First-principles data

[PBEsol with spin–orbit coupling] CaLaSn2 in Amm2, #38: r.m.s. band velocity at the Fermi level = 0.31 ×10⁶ m/s, Allen–Dynes logarithmically averaged phonon energy = 12 meV, root-mean-square phonon energy ħω_2 weighted by electron–phonon coupling = 14 meV, λ⟨(ħω)²⟩ = 69 meV², median phonon energy weighted by α²F(ω)/ω = 12 meV, highest phonon energy ħω_max = 22 meV
[DFT-LDA] Ti2SiC in P4/mmm: formation energy per atom = -0.3 eV per atom
[r2SCAN meta-GGA] SrIrInSn in R3m, #160: worst-axis resistivity scaling figure of merit ρ_0 × λ = 20.1 ×10⁻¹⁶ Ω m²
[r2SCAN+rVV10] Sr2In2O5(100)/cubic germanium telluride (100) interface: W_sep = 2.18 J m-2, minimum atom–atom distance between film and substrate = 1.78 Å, potential step due to the interface dipole = -0.911 eV
[r2SCAN+rVV10 with HSE06 band edges] LiNbCl6 (lithium hexachloroniobate) in R-3, #148, H in an interstitial position (H_i) (remark: further charges may be stable; The perfect crystal gains by a distortion that a defect or a carrier set off in another calculation, so it is probably unstable at 0 K, and these numbers are for the undistorted form): number of singly occupied orbitals in the +1 charge state = 0.00, number of singly occupied orbitals in the 0 charge state = 1
[r2SCAN meta-GGA] Ba2Ta2TeO10 in Pbca, #61, 300 K: κ_L = 2.3 W m⁻¹ K⁻¹, monoisotopic lattice thermal conductivity = 2.4 W m⁻¹ K⁻¹, lattice thermal conductivity including grain-boundary scattering (100 nm grains) = 1.7 W m⁻¹ K⁻¹, lattice contribution to the thermal diffusivity = 1.1 mm²/s, isochoric heat capacity per unit volume = 2.10 MJ/(m³ K), anharmonic phonon linewidth as a percentage of phonon frequency (weighted by heat capacity) = 1.8
[GW (G0W0@PBE)] Ag6AsPO8 in R3, -1.5% biaxial strain in the (10-10) plane: calculated direct band gap = 1.499 eV
[HSE06 hybrid DFT] Na8Ga2O7 in P21/c, Na vacancy, site 4e at 0.16 0.5 0.48 (remark: further charges may be stable): (0/-) level relative to the valence band maximum = 0.87 eV, (0/-) level's depth below the conduction band minimum = 3.11 eV